Computed values

We ran r2SCAN+rVV10 on Y2InS in R-3m and found that its elastic constant (C11) is 126 GPa, its elastic constant (C12) is 31.5 GPa, its elastic constant (C13) is 62.6 GPa, its elastic constant (C33) is 114 GPa, its elastic constant (C44) is 60.8 GPa and its elastic constant (C14) is 30.6 GPa.
When RhC6N6H3 in P-31m (+2.4% biaxial strain in the (0001) plane) is calculated with HSE06+BSE, the energy of the lowest bright exciton is 6.250 eV and the refractive index at 589 nm with excitons is 1.758.
We ran r2SCAN+U on Mn3Cr4CmO12 in Im-3 and found that its energy above hull is 2 meV/atom, its density is 6.65 g/cm³, its net moment is 17 μB per formula unit and its formation energy with spin-orbit coupling is -2.432 eV/atom.
When KPb2CrBr8 in P2/m is calculated with r2SCAN+U+rVV10, the energy above hull is 96 meV/atom, the density is 4.80 g/cm³ and the formation energy with spin-orbit coupling is -1.061 eV/atom.
When SnFeZnF6 in C2 is calculated with r2SCAN+U and HSE06, the elastic constant (C46) is 8.7 GPa.
We ran r2SCAN+D3(BJ)-ATM on CdSrO2 in P4/mmm and found that its calculated band gap is 0.61 eV.
We ran r²SCAN on La2CaS2F4 in I4/mmm and found that its electron density of states mass is 0.73 m_e, its effective density of conduction states at 300 K is 1.6e+19 per cm³, its distance to the next conduction band is 0.61 eV, its hole mass is 0.83 m_e, its hole density of states mass is 3.5 m_e and its effective density of valence states at 300 K is 1.7e+20 per cm³.
We ran r²SCAN on ZrSrTeO6 in P312 and found that its highest polar longitudinal frequency is 719 cm-1.